DFT results

At the r2SCAN+rVV10 level, rhombohedral barium calcium lanthanum telluride (Ba₄CaLa₃Te₈) [R-3m, rhombohedral] shows a volume of the conventional unit cell (hexagonal axes, Z = 3) of 1801 Å³.